DFT results

Compound & Space group & measured & Theory & Remark & Result \\
\hline
hexagonal LaAgSn & P6_3/mmc & - & r2SCAN & - & reflectance at a wavelength of 450 nm 42 %; reflectance at a wavelength of 550 nm 46 %; reflectance at a wavelength of 633 nm 47 %; reflectance at a wavelength of 650 nm 48 % \\
FeSb2 & Pnnm & density 8.27 g/cm³ (seinajokite, marcasite type) & r2SCAN & - & D_calc 7.87 g/cm^3; E_compound − E_competing phases 74 meV/atom; atomization energy per atom 3.18 eV per atom; electronic density of states at the Fermi level N(E_F) 0.17 per eV per atom \\
tetragonal Ca2Pt4SnGe3 & P-4m2 & - & r2SCAN & - & total DOS at the Fermi energy calculated with SOC 0.42 per eV per atom \\
orthorhombic C6H8BKN4 & Cmc2_1 & - & r2SCAN and r2SCAN+rVV10 & signs depend on the cell's orientation & electro-optical coefficient r33 -1.96 pm/V; electro-optical coefficient r23 0.46 pm/V; electro-optical coefficient r42 0.45 pm/V; electro-optical coefficient r13 0.16 pm/V; electro-optical coefficient r51 -0.13 pm/V \\